Simulation summary

r2SCAN+U shifted to the HSE06 gap predicts that ordered inverse spinel Mn₂TiO₄ has a direct absorption edge (α = 1 μm⁻¹) of 3.06 eV, a computed E_onset − Eg of 0.29 eV, a direct absorption edge (α = 10 μm⁻¹) of 3.37 eV, an α_direct at λ = 589 nm of 0.00 per μm and a photovoltaic efficiency limit of a 0.5 μm film from direct optical transitions of 4.0 %. DFT (PBEsol) gives RbCuMnTe₂ (I4̄m2) (-2.4% axial strain in the [001] direction) a largest atomic spin magnetic moment of 4.073 μ_B, a strain energy of 1.600 meV per atom and a uniaxial stress σ (positive in tension) of -0.737 GPa. SevenNet-0 (machine-learned potential) predicts that SrCaCuO₂F₂ (Cmcm) has a GH of 44.39 GPa, an E_VRH of 114.7 GPa, a Hill-averaged Poisson ratio of 0.292, a polycrystalline longitudinal sound velocity of 5.815 km/s, a polycrystalline transverse sound velocity of 3.154 km/s and an elastic Debye temperature θD of 435.9 K. optB88-vdW predicts that NaInTe₂ (I4/mcm) has a heat of formation of -0.60 eV atom⁻¹.